{"formula": "TiNbFe2", "sg": "P4/mmm", "xc": "r2SCAN", "ħω_p [eV]": 5.28, "r.m.s. Fermi speed [×10⁵ m/s]": 4.17, "ρ_0 × λ [×10⁻¹⁶ Ω m²]": 8.19, "smallest intraband plasma frequency [eV]": 5.23, "maximum plasma frequency [eV]": 5.38, "best-axis ρλ [×10⁻¹⁶ Ω m²]": 8.10}
{"formula": "La2PdSn8", "sg": "P4/mmm", "xc": "r2SCAN", "ħω_p [eV]": 4.63, "r.m.s. Fermi speed [×10⁵ m/s]": 6.23, "ρ_0 × λ [×10⁻¹⁶ Ω m²]": 15.9, "smallest intraband plasma frequency [eV]": 3.96, "maximum plasma frequency [eV]": 4.93, "best-axis ρλ [×10⁻¹⁶ Ω m²]": 14.9}
{"formula": "Ni3CuSi6", "sg": "R-3m", "xc": "r2SCAN", "ħω_p [eV]": 5.62, "r.m.s. Fermi speed [×10⁵ m/s]": 9.95, "ρ_0 × λ [×10⁻¹⁶ Ω m²]": 15.7, "smallest intraband plasma frequency [eV]": 3.12, "maximum plasma frequency [eV]": 6.52, "best-axis ρλ [×10⁻¹⁶ Ω m²]": 11.7}
{"formula": "TiCuIn", "sg": "Cmcm", "xc": "r2SCAN", "ħω_p [eV]": 2.59, "r.m.s. Fermi speed [×10⁵ m/s]": 3.00, "ρ_0 × λ [×10⁻¹⁶ Ω m²]": 24.0, "smallest intraband plasma frequency [eV]": 1.97, "maximum plasma frequency [eV]": 3.30, "best-axis ρλ [×10⁻¹⁶ Ω m²]": 15.7}
{"formula": "Fe2CrAl", "sg": "P4mm", "xc": "r2SCAN", "ħω_p [eV]": 2.03, "r.m.s. Fermi speed [×10⁵ m/s]": 2.12, "ρ_0 × λ [×10⁻¹⁶ Ω m²]": 28.8, "smallest intraband plasma frequency [eV]": 2.02, "maximum plasma frequency [eV]": 2.04, "best-axis ρλ [×10⁻¹⁶ Ω m²]": 27.4}
{"formula": "La2Pd6Zn", "sg": "P-3m1", "xc": "r2SCAN", "ħω_p [eV]": 3.78, "r.m.s. Fermi speed [×10⁵ m/s]": 6.29, "ρ_0 × λ [×10⁻¹⁶ Ω m²]": 22.4, "smallest intraband plasma frequency [eV]": 3.13, "maximum plasma frequency [eV]": 4.83, "best-axis ρλ [×10⁻¹⁶ Ω m²]": 13.6}
{"formula": "Pr3Ni4Ge4", "sg": "Immm", "xc": "r2SCAN", "ħω_p [eV]": 3.60, "r.m.s. Fermi speed [×10⁵ m/s]": 3.56, "ρ_0 × λ [×10⁻¹⁶ Ω m²]": 14.8, "smallest intraband plasma frequency [eV]": 2.76, "maximum plasma frequency [eV]": 4.15, "best-axis ρλ [×10⁻¹⁶ Ω m²]": 11.5}
{"formula": "Mg3In12Sn", "sg": "P4/mmm", "xc": "r2SCAN", "ħω_p [eV]": 7.01, "r.m.s. Fermi speed [×10⁵ m/s]": 11.2, "ρ_0 × λ [×10⁻¹⁶ Ω m²]": 11.9, "smallest intraband plasma frequency [eV]": 6.43, "maximum plasma frequency [eV]": 7.29, "best-axis ρλ [×10⁻¹⁶ Ω m²]": 11.1}